{"formula": "2H-MoSeS", "sg": "P63mc", "case": "interstitial H", "xc": "r2SCAN+rVV10 with HSE06 band edges", "ε(+/0) − E_v [eV]": 0.95, "donor ionization energy (+/0) [eV]": 0.41, "acceptor ionization energy (0/-) [eV]": 1.32, "E_c − ε(0/-) [eV]": 0.04}
{"formula": "PZT 20/80", "sg": "Cmm2", "case": "lead monovacancy (V_Pb), site 2a at 0 0 0", "xc": "HSE06", "ε(0/2-) − E_v [eV]": 0.17, "E_c − ε(0/2-) [eV]": 3.03}
{"formula": "Zn₄O(AsO₄)₂", "sg": "P2₁/c", "case": "silicon incorporated on the arsenic sublattice (Si_As), site 4e at 0.0 0.52 0.21", "xc": "r2SCAN with HSE06 band edges", "remark": "further charges may be stable", "acceptor ionization energy (0/-) [eV]": 1.19, "E_c − ε(0/-) [eV]": 2.61}
{"formula": "Bi3ScO6", "sg": "R-3", "case": "interstitial H", "xc": "r2SCAN with HSE06 band edges", "ε(+/-) − E_v [eV]": 2.50, "E_c − ε(+/-) [eV]": 0.96}
{"formula": "wurtzite aluminum nitride", "sg": "P6₃mc", "case": "yttrium incorporated on the aluminum sublattice neighboring gallium incorporated on the aluminum sublattice (Y_Al–Ga_Al)", "xc": "PBE0", "ε(+/0) − E_v [eV]": 0.50}
{"formula": "BaCa(CO3)2", "sg": "P321", "case": "O vacancy, site 6g at 0.19 0.51 0.64", "xc": "DD-RSH-CAM", "remark": "further charges may be stable", "ε(2+/+) − E_v [eV]": 3.56, "E_c − ε(2+/+) [eV]": 5.44, "ε(+/0) − E_v [eV]": 4.48, "donor ionization energy (+/0) [eV]": 4.52}
{"formula": "garnet-type Ca₃In₂Si₃O₁₂", "case": "nitrogen incorporated on the oxygen sublattice (N_O)", "xc": "DD-RSH-CAM", "remark": "further charges may be stable", "acceptor ionization energy (0/-) [eV]": 4.43, "E_c − ε(0/-) [eV]": 3.09}
{"formula": "quartz (silicon dioxide)", "sg": "P3₂21", "case": "sodium in an interstitial position neighboring sulfur incorporated on the oxygen sublattice (Naᵢ–S_O)", "xc": "HSE06", "acceptor ionization energy (0/-) [eV]": 5.54, "E_c − ε(0/-) [eV]": 2.25}
{"formula": "Ta4Co5As5", "sg": "I-4", "case": "Co vacancy, site 8g at 0.11 0.71 0.49", "xc": "r2SCAN with HSE06 band edges", "ε(+/0) − E_v [eV]": 1.50, "donor ionization energy (+/0) [eV]": 0.39, "acceptor ionization energy (0/-) [eV]": 1.65, "E_c − ε(0/-) [eV]": 0.23}
{"formula": "Ti₂O(PO₄)₂", "sg": "P1̄", "case": "niobium incorporated on the titanium sublattice (Nb_Ti), site 2i at 0.28 0.77 0.15", "xc": "r2SCAN with HSE06 band edges", "remark": "further charges may be stable", "ε(+/0) − E_v [eV]": 3.91}
{"formula": "AgAl3As2Te2", "sg": "P-4m2", "case": "Te vacancy", "xc": "HSE06", "acceptor ionization energy (0/-) [eV]": 0.78, "E_c − ε(0/-) [eV]": 0.76, "ε(-/2-) − E_v [eV]": 1.33, "E_c − ε(-/2-) [eV]": 0.20}
{"formula": "zinc-blende gallium(III) arsenide", "case": "magnesium in an interstitial position (Mgᵢ)", "xc": "r2SCAN with HSE06 band edges", "ε(2+/+) − E_v [eV]": 1.33, "E_c − ε(2+/+) [eV]": 0.02, "donor ionization energy (+/0) [eV]": 0.01}
{"formula": "AcBi₃S₆", "sg": "P2₁/m", "case": "tin incorporated on the bismuth sublattice (Sn_Bi), site 2e at 0.06 0.25 0.16", "xc": "DD-RSH-CAM", "remark": "further charges may be stable", "ε(+/-) − E_v [eV]": 1.16, "E_c − ε(+/-) [eV]": 0.94}
{"formula": "BiSnSbO₆", "sg": "P3̄1c", "case": "niobium incorporated on the tin sublattice (Nb_Sn)", "xc": "r2SCAN with HSE06 band edges", "ε(+/0) − E_v [eV]": 2.47}
{"formula": "ordered In₀.₅Al₀.₅N", "sg": "I4̄2d", "case": "nitrogen monovacancy (V_N)", "xc": "HSE06", "remark": "further charges may be stable", "ε(3+/2+) − E_v [eV]": 0.41, "E_c − ε(3+/2+) [eV]": 2.12, "ε(2+/+) − E_v [eV]": 0.51, "E_c − ε(2+/+) [eV]": 2.03, "ε(+/0) − E_v [eV]": 2.51, "donor ionization energy (+/0) [eV]": 0.03}
{"formula": "magnesium telluromolybdate", "sg": "P2₁2₁2", "case": "nitrogen incorporated on the oxygen sublattice (N_O), site 4c at 0.23 0.17 0.21", "xc": "HSE06", "remark": "further charges may be stable", "ε(3+/2+) − E_v [eV]": 1.14, "E_c − ε(3+/2+) [eV]": 3.05, "ε(2+/+) − E_v [eV]": 1.29, "E_c − ε(2+/+) [eV]": 2.90, "ε(+/0) − E_v [eV]": 1.31, "donor ionization energy (+/0) [eV]": 2.88}
{"formula": "Be(H2PO2)2", "sg": "P41212", "case": "interstitial H", "xc": "r2SCAN+rVV10 with HSE06 band edges", "ε(+/0) − E_v [eV]": 4.10, "donor ionization energy (+/0) [eV]": 3.42, "acceptor ionization energy (0/-) [eV]": 4.34, "E_c − ε(0/-) [eV]": 3.17}
{"formula": "RbCdCl3", "sg": "Pnma", "case": "Li on Cd's site", "xc": "DD-RSH-CAM", "remark": "further charges may be stable", "ε(+/-) − E_v [eV]": 2.15, "E_c − ε(+/-) [eV]": 4.90}
{"formula": "amorphous WO3", "case": "electrons trapped by the film itself, mean over sites", "xc": "r2SCAN", "remark": "the same calculation in HSE06 failed its lab check; a learned potential made the glass", "acceptor ionization energy (0/-) [eV]": 2.60, "ε(-/2-) − E_v [eV]": 2.84, "ε(0/2-) − E_v [eV]": 2.72}
{"formula": "ordered Cd₀.₅Zn₀.₅Se", "sg": "Pmn2₁", "case": "indium incorporated on the cadmium sublattice (In_Cd)", "xc": "r2SCAN+rVV10 with HSE06 band edges", "ε(+/0) − E_v [eV]": 1.83, "donor ionization energy (+/0) [eV]": 0.02}
{"formula": "ordered Mg₀.₅Cd₀.₅Te", "sg": "P4̄m2", "case": "interstitial cadmium (Cdᵢ)", "xc": "r2SCAN+rVV10 with HSE06 band edges", "remark": "further charges may be stable", "ε(2+/+) − E_v [eV]": 1.57, "E_c − ε(2+/+) [eV]": 0.79, "ε(+/0) − E_v [eV]": 1.79, "donor ionization energy (+/0) [eV]": 0.58}
{"formula": "m-zirconium oxide", "case": "germanium incorporated on the zirconium sublattice neighboring calcium incorporated on the zirconium sublattice (Ge_Zr–Ca_Zr)", "xc": "PBE0", "remark": "the host may rearrange around Ca_Zr–Ge_Zr(0)", "ε(0/2-) − E_v [eV]": 1.89}
{"formula": "barium orthogermanate", "sg": "P2₁/c", "case": "interstitial oxygen (Oᵢ)", "xc": "HSE06", "remark": "further charges may be stable", "ε(2+/+) − E_v [eV]": 0.96, "E_c − ε(2+/+) [eV]": 4.86, "ε(+/0) − E_v [eV]": 1.02, "donor ionization energy (+/0) [eV]": 4.81, "ε(0/2-) − E_v [eV]": 2.62, "E_c − ε(0/2-) [eV]": 3.21}
{"formula": "lanthanum fluoride selenide", "sg": "P6₃/mmc", "case": "hydrogen in an interstitial position (Hᵢ)", "xc": "DD-RSH-CAM", "ε(+/-) − E_v [eV]": 2.42, "E_c − ε(+/-) [eV]": 0.63}
{"formula": "strontium selenite", "sg": "P2₁/c", "case": "chlorine incorporated on the oxygen sublattice (Cl_O), site 4e at 0.35 -0.06 0.77", "xc": "r2SCAN+rVV10 with HSE06 band edges", "ε(+/0) − E_v [eV]": 2.47, "donor ionization energy (+/0) [eV]": 3.41, "acceptor ionization energy (0/-) [eV]": 3.09, "E_c − ε(0/-) [eV]": 2.80}
{"formula": "amorphous germanium-oxygen (33.3 at.% Ge and 66.7 at.% O)", "case": "titanium incorporated on the germanium site (Ti_Ge), mean over sites", "xc": "HSE06", "remark": "this method failed its lab check; a learned potential made the glass", "ε(+/0) − E_v [eV]": 0.48, "donor ionization energy (+/0) [eV]": 4.75, "ε(-/2-) − E_v [eV]": 5.19, "E_c − ε(-/2-) [eV]": 0.04}
{"formula": "In4AsP3", "sg": "P-43m", "case": "As vacancy", "xc": "HSE06", "remark": "further charges may be stable", "ε(+/-) − E_v [eV]": 0.92, "E_c − ε(+/-) [eV]": 0.22}
{"formula": "Ba₃Si₂As₄", "sg": "C2/c", "case": "silicon monovacancy (V_Si)", "xc": "r2SCAN+rVV10 with HSE06 band edges", "remark": "further charges may be stable", "ε(2+/0) − E_v [eV]": 0.88, "E_c − ε(2+/0) [eV]": 0.45}
{"formula": "K₄GeSe₄", "sg": "P4̄3n", "case": "potassium monovacancy (V_K), site 8e at 0.15 0.15 0.15", "xc": "HSE06", "remark": "further charges may be stable", "acceptor ionization energy (0/-) [eV]": 0.62, "E_c − ε(0/-) [eV]": 2.61}
{"formula": "Na₈GeAs₄", "sg": "Fd3̄m", "case": "interstitial germanium (Geᵢ)", "xc": "r2SCAN with HSE06 band edges", "ε(2+/+) − E_v [eV]": 0.62, "E_c − ε(2+/+) [eV]": 0.08, "ε(+/0) − E_v [eV]": 0.63, "donor ionization energy (+/0) [eV]": 0.08}
{"formula": "wurtzite GaN", "sg": "P63mc", "case": "Mg on Ga's site", "xc": "r2SCAN with HSE06 band edges", "acceptor ionization energy (0/-) [eV]": 0.14, "E_c − ε(0/-) [eV]": 3.06, "lab value": "GaN (P63mc): defect level above the valence band 150 meV (for Mg, acceptor, thermal activation energy, Hall effect), defect level below the conduction band 3.2 eV (for Mg, acceptor, approximate)"}
{"formula": "ZrSnS₃", "sg": "Pnma", "case": "niobium incorporated on the zirconium sublattice (Nb_Zr)", "xc": "r2SCAN+rVV10 with HSE06 band edges", "ε(+/0) − E_v [eV]": 0.89, "donor ionization energy (+/0) [eV]": 0.64, "acceptor ionization energy (0/-) [eV]": 1.20, "E_c − ε(0/-) [eV]": 0.33, "ε(-/2-) − E_v [eV]": 1.41, "E_c − ε(-/2-) [eV]": 0.12}